PtNi₂Ag₃O₆ in C2/m, No. 12, (010)-oriented surface, 4.5 Å thin film; PBEsol+DMFT; maximum dynamically screened moment of a d shell in the paramagnetic state: 1.810 μB; largest unscreened (instantaneous) d-shell local moment: 1.869 μB
Mn₄Co₃ in R3̄, No. 148, Mg replacing Mn (next to 6 Co and 2 Mn), site fraction 1/16; PBEsol+DMFT; maximum dynamically screened moment of a d shell in the paramagnetic state: 3.266 μB; largest unscreened (instantaneous) d-shell local moment: 3.490 μB
CoNi₂InSb in P6̄m2, No. 187, uniaxial strain ∥ [11̄00]: -0.75%; PBEsol+DMFT; maximum dynamically screened moment of a d shell in the paramagnetic state: 0.231 μB; largest unscreened (instantaneous) d-shell local moment: 1.347 μB; quasiparticle mass enhancement factor m*/m_b: 1.480
CoPtAg₂Al₄ in P4mm, No. 99; PBEsol+DMFT; maximum dynamically screened moment of a d shell in the paramagnetic state: 0.335 μB; largest unscreened (instantaneous) d-shell local moment: 1.333 μB; quasiparticle mass enhancement factor m*/m_b: 1.388
HfFeIrIn in F-43m, -2.4% biaxial strain in the (110) plane; PBEsol+DMFT; maximum dynamically screened moment of a d shell in the paramagnetic state: 0.370 μB; largest unscreened (instantaneous) d-shell local moment: 1.739 μB; quasiparticle mass enhancement factor m*/m_b: 1.607
Mn4Pd5Ag in P4/mmm; PBEsol+DMFT (remark: not the ground state); maximum dynamically screened moment of a d shell in the paramagnetic state: 4.018 μB; largest unscreened (instantaneous) d-shell local moment: 4.095 μB
epsilon-cobalt monosilicide; PBEsol+DMFT; maximum dynamically screened moment of a d shell in the paramagnetic state: 0.071 μB; largest unscreened (instantaneous) d-shell local moment: 1.314 μB; quasiparticle mass enhancement factor m*/m_b: 1.270
ZrPd₂In in Fm3̄m, No. 225; PBEsol+DMFT; maximum dynamically screened moment of a d shell in the paramagnetic state: 0.000 μB; largest unscreened (instantaneous) d-shell local moment: 0.759 μB; quasiparticle mass enhancement factor m*/m_b: 1.015
HfTa₂NbC₃ in R3m, No. 160; PBEsol+DMFT; maximum dynamically screened moment of a d shell in the paramagnetic state: 0.061 μB; largest unscreened (instantaneous) d-shell local moment: 1.678 μB; quasiparticle mass enhancement factor m*/m_b: 1.022
PdPtGe₂S₆ in Cm, No. 8; PBEsol+DMFT; maximum dynamically screened moment of a d shell in the paramagnetic state: 0.000 μB; largest unscreened (instantaneous) d-shell local moment: 0.823 μB
VNb2TiN4 in P3m1; PBEsol+DMFT; maximum dynamically screened moment of a d shell in the paramagnetic state: 0.195 μB; largest unscreened (instantaneous) d-shell local moment: 1.687 μB; quasiparticle mass enhancement factor m*/m_b: 1.203
niobium(II) oxide in P4/nmm, No. 129; PBEsol+DMFT; maximum dynamically screened moment of a d shell in the paramagnetic state: 0.117 μB; largest unscreened (instantaneous) d-shell local moment: 1.583 μB; quasiparticle mass enhancement factor m*/m_b: 1.123
Co₃Ni₃In₂ in R3m, No. 160; PBEsol+DMFT; maximum dynamically screened moment of a d shell in the paramagnetic state: 1.762 μB; largest unscreened (instantaneous) d-shell local moment: 1.932 μB
Cs₂Mo₃As₃ in P6̄m2, No. 187, Al replacing As (site 2 of 2), site fraction 1/12; PBEsol+DMFT; maximum dynamically screened moment of a d shell in the paramagnetic state: 0.123 μB; largest unscreened (instantaneous) d-shell local moment: 1.777 μB
MgMn₃Hg₂Te₆ in C2, No. 5, at the lattice parameters of MgCd₃Hg₂Te₆; PBEsol+DMFT; maximum dynamically screened moment of a d shell in the paramagnetic state: 4.841 μB; largest unscreened (instantaneous) d-shell local moment: 4.858 μB
LaNiSi₂ in R3̄m, No. 166; PBEsol+DMFT; maximum dynamically screened moment of a d shell in the paramagnetic state: 0.030 μB; largest unscreened (instantaneous) d-shell local moment: 0.964 μB; quasiparticle mass enhancement factor m*/m_b: 1.048
K₂PdS₂ in Immm, No. 71; PBEsol+DMFT; maximum dynamically screened moment of a d shell in the paramagnetic state: 0.000 μB; largest unscreened (instantaneous) d-shell local moment: 0.788 μB
Fe₃Se in Cmcm, No. 63; PBEsol+DMFT; maximum dynamically screened moment of a d shell in the paramagnetic state: 2.546 μB; largest unscreened (instantaneous) d-shell local moment: 2.763 μB
Ti₂SbTe₂ in R3̄m, No. 166, 2D sheet, thickness 1 layer; PBEsol+DMFT; maximum dynamically screened moment of a d shell in the paramagnetic state: 0.199 μB; largest unscreened (instantaneous) d-shell local moment: 1.600 μB; quasiparticle mass enhancement factor m*/m_b: 1.231